Calculations on Ba₂ZrRuO₆ in C2/m, monoclinic with DFT-PBE (remark: another spin order may be lower) yield a net magnetic moment of 1.97 μB/formula unit.
With DFT-r2SCAN, we obtain for MnFe₂B in Pnma, orthorhombic a net magnetic moment of 7.78 μB/formula unit.
With r2SCAN+rVV10, we obtain for Cd₄BeTe₅ in I4̄, tetragonal a net magnetic moment of 0.00 μB/formula unit.
With DFT-r2SCAN, we obtain for BaW6Br3Cl11 in P1 a net magnetic moment of 0.00 μB/formula unit.
Calculations on Cs₂LiSbBr₆ in Fm3̄m, cubic with r2SCAN+rVV10 yield a net magnetic moment of 0.00 μB/formula unit.
Calculations on CaCo₃Ni₂ in P6/mmm, hexagonal with DFT-r2SCAN yield a net magnetic moment of 6.27 μB/formula unit.
Calculations on pyrophanite (MnTiO₃) with r2SCAN+U yield a net magnetic moment of 0.00 μB/formula unit.
With DFT-HSE06, we obtain for CaGeO₃ in R3̄c, rhombohedral a net magnetic moment of 0.00 μB/formula unit.
Calculations on Sc2ZrN3 in P2/m with r2SCAN+rVV10 yield a net magnetic moment of 0.00 μB/formula unit.
With DFT-r2SCAN, we obtain for Rb₂MnVF₈ in P2/c, monoclinic (remark: another spin order may be lower) a net magnetic moment of 6.0 μB/formula unit.
With r2SCAN+U, we obtain for Ru-1212 (Sr₂GdCu₂RuO₈) in P4/mmm, tetragonal a net magnetic moment of 0.00 μB/formula unit.
Calculations on TiCoCu in I4mm, tetragonal with DFT-PBEsol yield a net magnetic moment of 0.32 μB/formula unit.